Computed values

We ran DFT-r2SCAN on MgMnSeS (space group Pmm2, No. 25) and found that its V/N is 23.8 A^3/atom.